{"compound": "CoRu7", "space_group": "Fm-3m", "method": "DFT (r2SCAN)", "density [g/cm³]": 12.08, "mean distance to the nearest neighbour [Å]": 2.651, "lattice constant a [Å]": 7.497, "mean distance from the Ru site to its 12 nearest neighbours [Å]": 2.651}
{"compound": "Al0.56B0.44O1.29N0.14 glass", "method": "r2SCAN+rVV10", "remark": "a learned potential made the glass", "density [g/cm³]": 2.623, "Young's modulus [GPa]": 112.327, "mean coordination of the cations": 3.921, "mean bond length [Å]": 1.677, "formation energy [eV/atom]": -2.704}
{"compound": "HfO2-Al2O3-SiO2 glass (molar ratio 58.1:16.3:25.6)", "method": "r2SCAN+rVV10", "remark": "a learned potential made the glass", "density [g/cm³]": 6.32}
{"compound": "BaSrMg4Mn2Rh3Pd4", "space_group": "Cm", "method": "r2SCAN+rVV10", "density [g/cm³]": 6.45, "cohesive energy [eV/atom]": 4.07, "states at Fermi level [per eV per atom]": 0.45}
{"compound": "Al3Y2Zn", "space_group": "P6_3/mmc", "method": "DFT (r2SCAN)", "density [g/cm³]": 4.518, "mean distance to the nearest neighbour [Å]": 2.893, "lattice constant a [Å]": 5.552, "lattice constant c [Å]": 8.926, "mean distance from the Y site to its 16 nearest neighbours [Å]": 3.273}
{"compound": "Al2MoSe4", "space_group": "C2/m", "method": "r2SCAN+rVV10", "density [g/cm³]": 4.91, "energy above competing phases [meV/atom]": 214, "cohesive energy [eV/atom]": 4.13, "states at Fermi level [per eV per atom]": 0.20}
{"compound": "Se60Ge24S16 glass", "method": "r2SCAN+rVV10", "remark": "a learned potential made the glass", "density [g/cm³]": 3.800, "Young's modulus [GPa]": 13.296, "mean coordination": 2.480, "mean bond length [Å]": 2.338, "formation energy [eV/atom]": -0.150}
{"compound": "ZrO2-Al2O3-Ta2O5 glass (molar ratio 85.7:8.6:5.7)", "method": "r2SCAN+rVV10", "remark": "a learned potential made the glass", "density [g/cm³]": 5.53}
{"compound": "ordered Zr0.75Ti0.25O2", "space_group": "Ia-3", "method": "DFT (r2SCAN)", "density [g/cm³]": 5.68, "cohesive energy [eV/atom]": 7.25}
{"compound": "CrMnZr", "space_group": "Pm", "method": "DFT (r2SCAN)", "density [g/cm³]": 6.60, "energy above competing phases [meV/atom]": 59, "cohesive energy [eV/atom]": 4.16, "states at Fermi level [per eV per atom]": 0.69}
{"compound": "Li4O8VY3", "space_group": "C2", "method": "r2SCAN+U", "density [g/cm³]": 4.23, "energy above competing phases [meV/atom]": 59}
{"compound": "BiCaRh", "space_group": "Pnma", "method": "DFT (PBEsol)", "density [g/cm³]": 8.65, "energy above competing phases [meV/atom]": 12, "states at Fermi level [per eV per atom]": 0.52}
{"compound": "BaCaF7Fe", "space_group": "P2_1/c", "method": "r2SCAN+U", "density [g/cm³]": 4.26, "energy above competing phases [meV/atom]": 27}
{"compound": "Al2O3-B2O3-MgO glass (molar ratio 33.6:30.3:36.1)", "method": "r2SCAN+rVV10", "remark": "a learned potential made the glass", "density [g/cm³]": 2.71}
{"compound": "amorphous Ta72Si28 oxide", "method": "r2SCAN+rVV10", "remark": "a learned potential made the glass", "density [g/cm³]": 5.972, "Young's modulus [GPa]": 79.695, "mean coordination of the cations": 5.104, "mean bond length [Å]": 1.871, "formation energy [eV/atom]": -2.994}
{"compound": "GeInN3Sn", "space_group": "P6_3", "system": "without spin polarization", "method": "r2SCAN+rVV10", "density [g/cm³]": 5.63, "cohesive energy [eV/atom]": 4.16}